DFT-r2SCAN gives As1 La1 Pd1 (No. 194) a modulus of the arsenic nuclear quadrupole coupling e²Qq/h of 62.7 MHz and a highest ν_NQR(As) of 31.3 MHz.

DFT-r2SCAN predicts that monoclinic ZrO2 (P21/c) has an energy liberated by reaction with solid Al of 0.49 eV per Al atom and a mass of Al taken up in step 1 relative to initial sample mass of 73.0 %.

r2SCAN with spin–orbit coupling predicts that electrons in Ga4SnO7 (Pmn21) has a thermoelectric power (TEP) at 600 K with doping of 1e+18 per cubic centimetre of -557 μV/K, a thermoelectric power (TEP) at 600 K with doping of 1e+19 per cubic centimetre of -360 μV/K, a thermoelectric power (TEP) at 600 K with doping of 1e+20 per cubic centimetre of -175 μV/K and a thermoelectric power (TEP) at 600 K with doping of 1e+21 per cubic centimetre of -57 μV/K.

r2SCAN+U predicts that Cu1 Mn2 O4 (No. 74) has an average Bader charge of Cu of 0.87 e, an average Bader charge of Mn of 1.87 e and an average Bader charge of O of -1.16 e.

r2SCAN+rVV10 gives Fr2 Se2 Te1 V1 (No. 12) an energy above the convex hull of 23 meV/atom, a mass density of 5.36 g/cc and a DFT+SOC formation energy of -1.125 eV atom⁻¹.

DFT-r2SCAN predicts that the (010) surface of Sr2Zn2As3 (C2/m) (ending in Sr2Zn2As3 over Sr2Zn2As3) has a γ_surf of 0.76 J m⁻².

r2SCAN+U gives NaIn2UBr6 (R3) an in-plane electron effective mass m*_ab of 2.4 m0 and an effective mass of electrons along the crystallographic c axis of 1.1 m0.

DFT-r2SCAN predicts that LaAmO4 (R-3m) has a net magnetic moment μ of 0.67 Bohr magnetons per atom.

DFT-HSE06 gives Zn on Ga's site next to interstitial Ga in β-Ga2O3 (C2/m) (remark: shallow levels aren't counted) a most favorable charge state for all E_F from VBM to CBM of 2 e.

DFT-r2SCAN predicts that Rh4SnAs3 (Pm) has a 4d-projected local density of states at the Fermi level per eV per rhodium atom of 0.53, a 5s-projected local density of states at the Fermi level per eV per tin atom of 0.036, a 5p-projected local density of states at the Fermi level per eV per tin atom of 0.15, a 4s-projected local density of states at the Fermi level per eV per arsenic atom of 0.070 and a 4p-projected local density of states at the Fermi level per eV per arsenic atom of 0.24.

DFT-r2SCAN gives Ge1 Si2 (No. 164) (+3% (0001) biaxial strain) a unit-cell parameter a of 4.013 angstrom, a length of lattice vector c of 9.437 angstrom, a mass density of 3.250 g/cc, an average nearest-neighbor distance ⟨d_NN⟩ of 2.390 angstrom, a d_min(Ge–first shell) of 2.411 angstrom and a longest Ge bond length in the first coordination shell of 2.442 angstrom.

DFT-PBEsol predicts that Fe1 La1 Mn1 Si2 (No. 119) has a formation enthalpy of -0.60 eV atom⁻¹.

HSE06 with spin–orbit coupling gives electrons in HfTiO4 (P2/c) a thermoelectric power (TEP) at 600 K with doping of 1e+18 per cubic centimetre of -793 μV/K, a thermoelectric power (TEP) at 600 K with doping of 1e+19 per cubic centimetre of -594 μV/K, a thermoelectric power (TEP) at 600 K with doping of 1e+20 per cubic centimetre of -397 μV/K and a thermoelectric power (TEP) at 600 K with doping of 1e+21 per cubic centimetre of -205 μV/K.

r2SCAN+rVV10 with HSE06 band edges predicts that Fd-3m Si(100) grown on P4_32_12 ZnP2(001) has a hole barrier from Si into ZnP2 of 0.947 eV and an electron barrier from ZnP2 into Si of -0.0618 eV.

sX-LDA gives Ag1 Bi1 Ca2 S4 (No. 10) (at the lattice parameters of Ca2AgBiSe4) a calculated minimum vertical band gap of 1.714 eV.

DFT-r2SCAN predicts that Nb2 V1 W1 (No. 225) has a shortest Nb–V bond length of 2.78 angstrom and a shortest Nb–W bond length of 2.78 angstrom.

r2SCAN+rVV10 predicts that a film of I-42m Cu2HgGeS4(001) on Pnma Sb2Se3(100) has a work of separation of 0.319 J m⁻², a shortest interfacial contact distance of 2.47 angstrom and an interfacial dipole energy of 0.429 eV.

DFT-r2SCAN gives Al2 Mg1 Y1 (No. 123) a resistivity–mean free path product along the worst axis of 17.9 ×10⁻¹⁶ Ω m².

DFT-HSE06 gives a random alloy of Cu2MgSiSeS3 (Pmn21) a calculated band-gap energy (incl. SOC) of 2.79 eV and a calculated bowing parameter b of the energy gap of 0.14 eV.

r2SCAN and r2SCAN+rVV10 gives Se4 Sn1 Zn2 (No. 82) a max. polar LO freq. of 260 cm⁻¹.

DFT-PBEsol predicts that Pt2 Si1 Sn1 Ti2 (No. 115) has a directionally averaged hole effective mass (harmonic mean) of 0.741 m0, a Voigt–Reuss–Hill shear modulus of 67.77 GPa, an E_VRH of 178.9 GPa, a second-order elastic constant C11 of 264.9 GPa and a second-order elastic constant C12 of 99.35 GPa.

v2-sregTM predicts that Al3 Ir1 Ni1 Pt1 (No. 99) has a density of states N(E) averaged over approximately E_F ± 0.4 eV of 0.332 states/eV per atom.

r2SCAN+rVV10 gives monolayer PtSe2 on Co(10-10) an ideal work of separation (unrelaxed) of 1.554 J m⁻², an interfacial spacing of 1.97 angstrom, a work function Φ of the contact of 4.797 eV and a vacuum-level shift ΔE_vac upon sheet adsorption of 0.157 eV.

r2SCAN+rVV10 gives AgMg(110) on a 4H-structured SiC(11−20) substrate (remark: this method failed its lab check) a work of separation of 2.02 J m⁻², a work of adhesion (limited to the metal's work of cohesion) of 2.02 J m⁻² and a Young's contact angle of 32 deg.